DFT results

Task: estimate the DFT-HSE06 result for triclinic Fe$_{3}$(P$_{2}$O$_{7}$)$_{2}$ (P1, No. 1).
Answer: calculated bandgap 1.53 eV

Task: estimate the DFT-r2SCAN result for tetragonal Y$_{2}$Co$_{3}$P$_{4}$ (P$\bar{4}$m2, No. 115).
Answer: ε$_{1}$ at 633 nm 3.2 and ε″(633 nm) 16

Q: What does DFT-r2SCAN give for tetragonal TiVN (P4/nmm, No. 129)?
A: The total magnetic moment per atom is 0.00 μB/atom.

Task: estimate the DFT-HSE06 result for rhombohedral Na$_{6}$AgF$_{12}$ (R$\bar{3}$, No. 148).
Answer: calculated min. direct gap 3.17 eV

Task: estimate the r2SCAN+U and HSE06 result for monoclinic Bi$_{6}$CoO$_{8}$(SO$_{4}$)$_{2}$ (C2, No. 5).
Answer: strongest IR peak position 1061 cm⁻¹, infrared intensity I$_{IR}$ of the strongest IR-active phonon 2812 km/mol, IR intensity summed over all modes 21426 km/mol and highest LO frequency of the IR-active modes 1199 cm⁻¹

Task: estimate the r2SCAN+U+rVV10 result for monoclinic TlCaFeBr$_{5}$ (C2/c, No. 15).
Answer: d$_{NN}$(Fe–Br) 2.46 angstrom, d$_{NN}$(Ca–Br) 2.77 angstrom and d$_{NN}$(Tl–Br) 3.18 angstrom

Task: estimate the r2SCAN+SOC result for mobile holes (h⁺) in monoclinic Ti$_{3}$SnO$_{7}$ (P2$_{1}$/m, No. 11).
Answer: thermopower S with 1e+18 carriers/cm³ at 600 K 753 μV K⁻¹, thermopower S with 1e+19 carriers/cm³ at 600 K 554 μV K⁻¹, thermopower S with 1e+20 carriers/cm³ at 600 K 356 μV K⁻¹ and thermopower S with 1e+21 carriers/cm³ at 600 K 160 μV K⁻¹

Q: What does r2SCAN+rVV10 give for rhombohedral Na$_{4}$RaSb$_{2}$ (R$\bar{3}$m, No. 166)?
A: The volume is 32.1 Å^3/atom.